Calculated properties

With DFT (r2SCAN), we obtain for RbAg2F5 [C2/c] a rubidium 4p occupation number per atom of 6.0, a barycentre of the filled part of the Rb 4p band referenced to the valence band edge Ev of -8.57 eV, a silver 4d occupation number per atom of 9.3, a barycentre of the filled part of the Ag 4d band referenced to the valence band edge Ev of -2.79 eV, a fluorine 2p occupation number per atom of 5.7 and a barycentre of the filled part of the F 2p band referenced to the valence band edge Ev of -3.25 eV.
With DFT (r2SCAN), we obtain for tetragonal La-Mg-Sn compound LaMgSn2 [P4/mmm, tetragonal] a density of states at the Fermi level with spin-orbit coupling of 0.55 per eV per atom.
With r²SCAN+U, we obtain for CuFeO(PO4) [Pnma] (at 600 K) an upper cut-off frequency enclosing 50% of the integrated spectral thermal conductivity κ(ω) of 68 cm⁻¹ and an upper cut-off frequency enclosing 90% of the integrated spectral thermal conductivity κ(ω) of 217 cm⁻¹.
Calculations on monoclinic Ni4Au2CuAgPb8 [C2/m, monoclinic] with DFT (r2SCAN) yield a shortest bond length from Pb to its first coordination sphere of 2.649 angstrom and a longest Pb–neighbour distance in the first coordination sphere of 2.924 angstrom.
Calculations on orthorhombic lanthanum iridium copper silicide (La3Ir2Cu2Si4) [Immm, orthorhombic] with DFT (r2SCAN) yield a plasma frequency of 3.22 eV, a square root of the mean-square Fermi velocity of 3.75 ×10⁵ m/s, a ρλ of 19.1 ×10⁻¹⁶ Ω m², a minimum plasma frequency of 3.07 eV, an ωp,max of 3.40 eV and a figure of merit ρλ along the optimal transport axis of 18.4 ×10⁻¹⁶ Ω m².
Calculations on Ti2Ta4Nb5 [P-1] with DFT (r2SCAN) yield a maximum ρλ over the transport axes of 8.70 ×10⁻¹⁶ Ω m².
Calculations on tetragonal Mn-Co compound MnCo3 [I4/mmm, tetragonal] with DFT (r2SCAN) yield a DOS at EF of 0.75 per eV per atom.
With DFT (r2SCAN), we obtain for tetragonal Ni-Cu-Al compound Ni5Cu2Al [I4/mmm, tetragonal] a perceptual lightness L* of 85, a color coordinate a* of -1, a colour coordinate b* of 4 and a CIELAB chroma C* of 4.
With DFT (r2SCAN), we obtain for a (1 0 0) slab of monoclinic lithium silver telluride (Li3Ag9Te2) [P21/m, monoclinic] a vacuum work function of 4.0 eV.
With DFT (r2SCAN), we obtain for tetragonal zirconium nitride (Zr4N5) [I4/m, tetragonal] an average Bader volume per Zr atom of 11.0 Å³ and an average Bader volume per N atom of 14.7 Å³.
With DFT (r2SCAN), we obtain for Al on Ga's site next to a vacancy of Zn in InGaZnO4 [P2/m] (an ordered alloy) (remark: Al_Ga–v_Zn can rearrange into a lower defect) an association energy for (Al_Ga-Vac_Zn)′′ formed from Al_Ga× + Vac_Zn′′ (energy cost of separating the pair) of 0.05 eV.
With DFT (r2SCAN), we obtain for tetragonal scandium zirconium arsenide (Sc2ZrAs2) [P4/mbm, tetragonal] a Sc 3d projected DOS at the Fermi level (states/eV per Sc atom) of 0.60, a Zr 4d projected DOS at the Fermi level (states/eV per Zr atom) of 0.99, an As 4s projected DOS at the Fermi level (states/eV per As atom) of 0.004 and an As 4p projected DOS at the Fermi level (states/eV per As atom) of 0.059.